Computed values

We ran r²SCAN on orthorhombic intermetallic Er₃Os (Pnma) and found that its N(EF) is 0.62 per eV per atom.
When triclinic C₃₂H₂₈Ag₂F₂N₂O₄ (P1̄) is calculated with r2SCAN+rVV10, the average electron effective mass is 5.10 m_0.
We ran r2SCAN + spin-orbit coupling on trigonal lithium yttrium copper phosphide LiYCu₂P₂ (P3̄m1) (remark: The undoped crystal's own electrons and holes change the coefficient by 10 μV/K or more up to 10²⁰ per cm³ at 300 K, up to 10²¹ at 600 K and up to 10²¹ at 900 K, and the second set's often at heavier doping and lower temperature too. Those values, of which some even have their sign reversed, hang on the overlap, and on giving electrons and holes the same relaxation time. r2SCAN can close a real gap. HSE06 gives these bands no gap) and found that its intrinsic Seebeck coefficient along the a axis at room temperature is 0 μV K⁻¹, its intrinsic Seebeck coefficient along the a axis at 600 K is 2 μV K⁻¹, its intrinsic Seebeck coefficient along the a axis at 900 K is 7 μV K⁻¹, its undoped c-axis Seebeck coefficient at room temperature is -21 μV K⁻¹, its undoped c-axis Seebeck coefficient at 600 K is -38 μV K⁻¹ and its undoped c-axis Seebeck coefficient at 900 K is -46 μV K⁻¹.
When V6NiAs (Pm-3) is calculated with r²SCAN, the V 3d partial density of states at the Fermi level per eV per V atom is 0.90, the Ni 3d partial density of states at the Fermi level per eV per Ni atom is 0.42, the As 4s partial density of states at the Fermi level per eV per As atom is 0.020 and the As 4p partial density of states at the Fermi level per eV per As atom is 0.13.
When monoclinic CuBa₅C₂O₂ (Pm) is calculated with r²SCAN, the ρ_calc is 4.58 g/cc, the decomposition energy (negative if stable) is 48 meV atom⁻¹, the energy of cohesion is 4.61 eV/atom and the Fermi-level density of states is 0.19 per eV per atom.
When hexagonal intermetallic La₈IrGa₃ (P6₃mc) is calculated with r²SCAN, the first-neighbor distance r(La–Ir) is 2.80 Å, the first-neighbor distance r(La–Ga) is 3.07 Å and the distance between nearest lanthanum atoms is 3.31 Å.
We ran r²SCAN on orthorhombic intermetallic W₂NiPt₃ (Pmmn) and found that its ρ_calc is 19.38 g/cc, its decomposition energy (negative if stable) is 27 meV atom⁻¹, its energy of cohesion is 6.53 eV/atom and its Fermi-level density of states is 0.54 per eV per atom.
When rhombohedral CsSn₂As₃O₁₂ (R3̄c) is calculated with r²SCAN, the EFG Vzz (Cs) is -14.3 ×10²¹ V/m², the ηQ(Cs) is 0.00, the Cs quadrupolar coupling magnitude is 1.18 MHz, the highest Cs NQR frequency is 0.254 MHz, the EFG Vzz (Sn) is -2.02 ×10²¹ V/m² and the ηQ(Sn) is 0.00.